Computed values

Task: estimate the r2SCAN+U result for Tl2MgCoF6 (#225).
Answer: mean Bader basin volume (Tl) 23.7 Å³, mean Bader basin volume (Mg) 4.6 Å³, mean Bader basin volume (Co) 9.2 Å³ and mean Bader basin volume (F) 12.9 Å³